{"formula": "In2Zn5Ba3O11", "sg": "F-43m, no. 216", "xc": "HSE06", "unit cell volume [Å³]": 2391, "number of formula units Z": 8}
{"formula": "Cd2SrGeSi", "sg": "Fmm2, no. 42", "xc": "PET-OMAD-S (machine-learned potential)", "unit cell volume (Z = 4) [Å³]": 447.8, "volume per atom [Å³]": 22.39}
{"formula": "matlockite-type lead bromide fluoride", "xc": "r²SCAN", "unit cell volume [Å³]": 135.2, "number of formula units Z": 2}
{"formula": "Ra2HBr2F", "sg": "P4/nmm", "xc": "r²SCAN", "unit cell volume (Z = 2) [Å³]": 332.6}